Computed values

Compound; Space group; Method; Result
LaY3Mn4Si4; P4mm; r2SCAN+rVV10; "plasma frequency along a 0.96 eV; plasma frequency along b 0.96 eV; plasma frequency along c 0.88 eV; highest plasma frequency of any direction 0.96 eV; excess of the majority spin's squared plasma frequency over the minority's 0 eV²"
Sr3Ag2; R-3; r2SCAN+rVV10; "plasma frequency along a 2.22 eV; plasma frequency along b 2.22 eV; plasma frequency along c 2.82 eV; highest plasma frequency of any direction 2.82 eV"